First-principles data

DFT-r2SCAN predicts that SrAuSn2 [P2_1/m] has an elastic constant C44 of 32.2 GPa, an elastic constant C55 of 20.6 GPa, an elastic constant C66 of 27.9 GPa, an elastic constant C15 of 1.3 GPa, an elastic constant C25 of 6.9 GPa and an elastic constant C35 of -3.5 GPa.

SevenNet-0 (machine-learned potential) gives In3Al4As4Sb3 [R3m] (remark: without LO-TO splitting) a maximum zone-center phonon frequency (no LO-TO splitting) of 316 cm⁻¹.

BEEF-vdW predicts that Mo6NiGa [Pm-3] has an optical reflectivity at a wavelength of 589 nm of 64.41 %, a refractive index at 589 nm of 4.430, an extinction coefficient at 589 nm of 4.506, a refractive index at 193 nm of 0.987 and an extinction coefficient at 193 nm of 2.688.

r²SCAN+rVV10 gives BaAgBiS3 [P2_1/m] (remark: without LO-TO splitting) a maximum zone-center phonon frequency (no LO-TO splitting) of 266 cm⁻¹.

DFT-r2SCAN predicts that Bi3O3S [R-3] has a density of states at the Fermi level with spin-orbit coupling of 0.29 per eV per atom.

evGW0 predicts that pyrochlore Y2Hf2O7 [Fd-3m] has a calculated energy band gap of 5.63 eV.

DFT-r2SCAN gives BaSrPt2 [P-6m2] a DOS at the Fermi level of 0.23 per eV per atom.

HSE06 with spin–orbit coupling gives AgF [Pm-3m] an intrinsic thermopower at 900 K with a scattering rate proportional to the density of states of -634 uV/K.

DFT-r2SCAN gives Ti3Sb2 [Pnma] a DOS at the Fermi level of 0.53 per eV per atom.

r²SCAN with the coupling to phonons predicts that ZrNbB3 [Cmcm] has a Sommerfeld constant γ from r2SCAN of 2.00 mJ/(mol K²).

r²SCAN+rVV10 gives KSnS3 [P-1] an energy separation between the two highest valence bands of 0.40 eV.

DFT-r2SCAN gives Y2W4Zn3C3 [C2/c] an Y 4d PDOS per atom integrated over occupied states of 2.4, an occupied Y 4d band centre relative to EF of -2.96 eV, a W 5d PDOS per atom integrated over occupied states of 5.0, an occupied W 5d band centre relative to EF of -3.46 eV, a Zn 3d PDOS per atom integrated over occupied states of 9.9 and an occupied Zn 3d band centre relative to EF of -7.35 eV.

r²SCAN+U gives Er2Co(SO4)2(TeO3)2 [P-1] (remark: without LO-TO splitting) a maximum zone-center phonon frequency (no LO-TO splitting) of 1160 cm⁻¹.

DFT-r2SCAN predicts that GaZr2MoN5 [P1] has a formation enthalpy of -1.18 eV/atom.

DFT-r2SCAN predicts that Nb3VAu2 [Amm2] has a density of states N(E) averaged over approximately EF ± 0.4 eV of 0.688 states/eV per atom, a VRH shear modulus G of 53.18 GPa, a Hill Young's modulus EH of 145.5 GPa, a mixing enthalpy with respect to Fmmm Nb2Au and Fmmm V2Au of 20.19 meV per atom, a VRH Poisson's ratio of 0.368 and a longitudinal acoustic velocity (polycrystalline average) of 4.636 km/s.

DFT-r2SCAN gives CaScIn4O8 [R3m] an unscreened Drude plasma energy of 2.31 eV, a ħω of the lowest plasmon of 0.92 eV, an interband transition threshold of 1.07 eV, an energy width of the transparent range above the plasmon of 0.15 eV, a solar absorptance at zero transmittance of 81 % and a visible transmittance T_vis at a film thickness of 10 nm of 91 %.